PdCr4 in I4/mmm / r2SCAN+rVV10 / crystal density 7.63 g/cm³ / energy relative to the most stable decomposition products 106 meV/atom / E_coh 3.84 eV/atom / D(EF) 0.54 per eV per atom
Y2AsTe in P63/mmc / r2SCAN+rVV10 / mean atoms-in-molecules (AIM) basin volume for Y 16.3 Å³ / mean atoms-in-molecules (AIM) basin volume for As 34.1 Å³ / mean atoms-in-molecules (AIM) basin volume for Te 40.2 Å³
Pt2CaGeSi in P4/nmm / r2SCAN meta-GGA / average Ca Bader charge 1.44 e / average Pt Bader charge -1.40 e / average Ge Bader charge 0.29 e / average Si Bader charge 1.07 e
ScLaRb2Se4 in P2/m / r2SCAN+rVV10 / 4p-projected electron count per Se site in the occupied bands 4.9 / VBM-referenced center of mass of the occupied Se 4p partial DOS -1.48 eV
CdSiTeO6 in P312 / r2SCAN meta-GGA / lowest q = 0 optical phonon frequency ν_opt (minus sign if imaginary) 134.2 cm⁻¹
Ba3SiS5 in Pnma, at 300 K / r2SCAN+rVV10 / a-axis κph within one 100 nm crystallite 0.76 W/(m·K) / intragranular κ_lat along the b axis (grain size 100 nm) 0.95 W/(m·K) / intragrain lattice thermal conductivity along c for a grain size of 100 nm 0.87 W/(m·K)
GaNi12V3 in P4/mmm / r2SCAN meta-GGA / V/N 11 Å³ per atom
cubic Ir(111)/cubic K2Pt(111) / r2SCAN+rVV10 / shortest interatomic distance across the interface 2.69 Å / interface dipole Δ 4.18 eV